[DFT-LDA] VIr4Co3 (space group I4/mmm, tetragonal) (remark: doubtful: it includes the strain energy of another functional's geometry): heat of formation = -0.2 eV per atom
[r2SCAN+U] Cu3Mn(SeO3)4 (space group P-1): heat of formation = -1.0 eV per atom
[DFT (r2SCAN)] SrPb2O2Se (space group P21/m): heat of formation = -1.6 eV per atom
[r2SCAN+rVV10] Cs2Gd2TeS3 (space group P3m1, trigonal): heat of formation = -2.0 eV per atom
[r2SCAN+U] KCuFe(PO4)2 (space group P21/c): heat of formation = -2.2 eV per atom
[DFT (PBEsol)] Sc3InS6 (space group R3, rhombohedral): heat of formation = -1.6 eV per atom
[hybrid DFT (HSE06)] In3P2As (space group Imm2, orthorhombic) (remark: doubtful: it includes the strain energy of another functional's geometry): heat of formation = -0.3 eV per atom
[DFT (r2SCAN)] Y2Ag2Ga3 (space group Cmcm, orthorhombic): heat of formation = -0.5 eV per atom